Computed values

InIr2O6 (space group P21/m) | r²SCAN | n-type DOS effective mass 6.5 mₑ | effective density of states at the conduction band edge at 300 K 4.1e+20 cm⁻³ | energy separation to the next conduction band of the same spin 0.00 eV | valence-band hole effective mass 3.2 mₑ | effective hole mass for density of states calculations 3.8 mₑ | effective valence band density of states (300 K) 1.9e+20 cm⁻³
CsPt(SO4)2 (space group P-1), at 300 K | r²SCAN | κ-weighted median phonon group velocity for transport along the most conductive direction 1.5 km s⁻¹